Calculated properties

At the DFT-r2SCAN level, Y$_{2}$Ni$_{2}$Ag$_{3}$ (Cmmm) shows a density of states at the Fermi level of 0.49 per eV per atom.
At the DFT-r2SCAN level, Sc$_{4}$RhGa$_{3}$ (Pmm2) shows a density of states at the Fermi level of 0.61 per eV per atom.
According to DFT-r2SCAN, Y$_{2}$InAlC (P4/mmm) has a density of states at the Fermi level of 0.22 per eV per atom.
At the DFT-r2SCAN level, CaZn (Pnma) shows a density of states at the Fermi level of 0.67 per eV per atom.
According to DFT-r2SCAN, Sr3GaAl3 (C2/m) has a density of states at the Fermi level of 0.41 per eV per atom.
At the DFT-r2SCAN level, CaCu$_{2}$Zn$_{10}$ (Fmmm) shows a density of states at the Fermi level of 0.36 per eV per atom.
According to DFT-r2SCAN, YCo$_{2}$B$_{2}$ (P$\bar{1}$) has a density of states at the Fermi level of 0.40 per eV per atom.
According to DFT-r2SCAN, Ca$_{4}$RhGa (C2/c) has a density of states at the Fermi level of 0.37 per eV per atom.
At the DFT-r2SCAN level, Ti$_{6}$ZnIn (P4/mmm) shows a density of states at the Fermi level of 0.84 per eV per atom.
At the r2SCAN+U level, EuMn$_{2}$O$_{3}$ (P$\bar{3}$m1) shows a density of states at the Fermi level of 0.22 per eV per atom.
At the DFT-r2SCAN level, CoRh$_{2}$Te$_{4}$ (C2/m) shows a density of states at the Fermi level of 0.26 per eV per atom.
According to DFT-r2SCAN, BaSrSn$_{4}$ (P2/m) has a density of states at the Fermi level of 0.059 per eV per atom.
At the DFT-r2SCAN level, LiPdGa$_{2}$ (Fm$\bar{3}$m) shows a density of states at the Fermi level of 0.20 per eV per atom.
According to DFT-r2SCAN, TiRuPtGa (I-4m2) has a density of states at the Fermi level of 0.26 per eV per atom.
At the r2SCAN+rVV10 level, CuGa$_{2}$Te$_{4}$ (P$\bar{4}$2m) shows a density of states at the Fermi level of 0.50 per eV per atom.
According to DFT-r2SCAN, Ba8Mg2Au (C2/m) has a density of states at the Fermi level of 0.81 per eV per atom.